Simulation summary

With r²SCAN+rVV10, we obtain for the 99Ru Mössbauer effect in tetragonal Ho4RuBr5 (space group P42/nnm, #134) a δ(Ru) relative to metallic Ru of 0.22 mm/s, a nuclear quadrupole coupling constant of ruthenium of -0.06 mm/s, a Ru-site Vzz of -0.83 ×10²¹ V/m² and an EFG asymmetry parameter η at the Ru site of 0.34.

With r²SCAN, we obtain for the 99Ru Mössbauer effect in orthorhombic Sc2RuPtGa4 (space group Amm2, #38) a δ(Ru) relative to metallic Ru of -0.28 mm/s, a nuclear quadrupole coupling constant of ruthenium of 0.13 mm/s, a Ru-site Vzz of 1.69 ×10²¹ V/m² and an EFG asymmetry parameter η at the Ru site of 0.42.